Computed values

r2SCAN+U shifted to the HSE06 gap run on Cr1 O6 Pa1 Ta1 (C2/c) finished: n(589 nm) nearly ⊥ ab = 2.03, n (λ = 589 nm, E at 4° to a) = 2.20, refractive index for 589 nm light polarised parallel to the b-axis = 2.26
r2SCAN+rVV10 run on C11H11N3O (P21) finished: effective mass of holes in the b direction = 11 mₑ, hole effective mass at 19° from [101] = 24 mₑ
r2SCAN+rVV10 run on Fm-3m NaCl(100) on Amm2 BaTiO3(010), fit 2 finished: work of interfacial separation = 0.526 J m⁻², shortest film–substrate distance = 2.27 angstrom, interface dipole potential = -0.0172 eV
rVV10 run on Cu1 O3 Sn1 (Pmma) (remark: doubtful: a reported test of magnetic order or of stability may not show what is said of it) finished: largest normal-mode wavenumber at the simulation cell's Brillouin-zone center = 573.0 cm-1
r2SCAN+rVV10 run on Fm-3m Cu(100) on Fm-3m ScB12(100), fit 4 finished: work of interfacial separation = 3.40 J m⁻², shortest film–substrate distance = 2.11 angstrom, contact potential difference = -0.518 eV
r2SCAN run on La2MgRu2 (C2/c) finished: imaginary dielectric function ε2 (interband only) at 3 eV = 17, imaginary dielectric function ε2 (interband only) at 5 eV = 7.8
PBEsol run on As3 Pd1 Zr2 (P-4m2) finished: E_form = -0.88 eV per atom
r2SCAN+rVV10 with HSE06 band edges run on Pa-3 SrN2O6(100) on Fm-3m RbI(100) finished: valence band discontinuity ΔEv (positive if higher in the film) = -2.75 eV, conduction band discontinuity ΔEc (positive if higher in the film) = -1.57 eV